Within r2SCAN, cubic Ag3NbS4 (space group No. 217) is found to have a ρ of 5.761 g/cm³, an average nearest-neighbor distance ⟨dNN⟩ of 2.485 Å, a unit-cell parameter a of 6.797 Å and an Ag-site bond length averaged over the 4 nearest neighbours of 2.795 Å. Within r²SCAN+rVV10 shifted to the HSE06 gap, orthorhombic In2GaI3 (space group No. 71) is found to have a refractive index along the a axis at 589 nm of 3.24, a refractive index at 589 nm for light polarized along b of 3.23 and a refractive index at 589 nm for light polarized along c of 3.29. The (10-4) facet of monoclinic Ba2SiTe2S2 (space group No. 11) (terminated by Ba0.5Te0.5 (out of Ba2SiTe2S2) over a half-occupied layer of Ba2SiTe2S2, Ba1.5SiTe1.5S2 (out of Ba2SiTe2S2) and Ba2SiTe2S2, from the bulk band edges) was studied in r²SCAN+rVV10, where its surface electron affinity (EA) equals 1.72 eV. Within r²SCAN+U shifted to the HSE06 gap, rhombohedral Ni2Fe3P6TeO24 (space group No. 146) is found to have a calculated blueshift of the absorption onset from the bandgap of 1.34 eV, a lowest photon energy with direct absorption coefficient α_dir ≥ 10 μm⁻¹ of 3.18 eV, a coefficient of direct absorption for 589 nm light of 0.00 per μm and a photovoltaic efficiency limit of a 0.5 μm film from direct optical transitions of 4.0 %. Within r2SCAN, the (11-1) surface of monoclinic ZrO2 (space group P21/c) is found to have a surface energy σ of 1.16 J/m². As measured, ZrO2 (monoclinic, P21/c) has a mean surface energy of 1.9 J/m² (surface enthalpy, derived from experimental data). monoclinic InRhTiO5 (space group No. 14) was studied in r2SCAN, where its ρ equals 6.39 g/cm³, its energy relative to competing phases equals 32 meV per atom and its crystal binding energy relative to isolated atoms equals 5.41 eV atom⁻¹. orthorhombic MgPtO3 (space group No. 63) was studied in r2SCAN, where its calculated band gap equals 2.00 eV. rhombohedral ordered Hf0.25Zr0.75Al2 (space group No. 160) was studied in r2SCAN, where its product of resistivity and electron mean free path along the least favourable axis equals 66.7 ×10⁻¹⁶ Ω m².